Simulation summary

When tetragonal S2 Si2 V1 Y1 (P4mm) is calculated with SevenNet-0 (machine-learned potential), the volume of the unit cell (6 atoms) is 103.8 Å³.
We ran DFT-PBEsol on rhombohedral Mg1 Pb3 S5 Sn1 (R3m) and found that its volume of the unit cell (hexagonal axes) is 709.9 Å³ and its number of atoms in the cell is 30.
When monoclinic Ag2 Mg1 S3 Se1 Si1 (Cm) is calculated with DFT-r2SCAN, the volume of the unit cell is 359.7 Å³, the number of formula units Z is 2 and the volume per atom is 22.48 Å³.
We ran DFT-r2SCAN on tetragonal Mo2 O5 (I-4) and found that its volume of the unit cell (Z = 10) is 913.5 Å³ and its volume per atom is 13.05 Å³.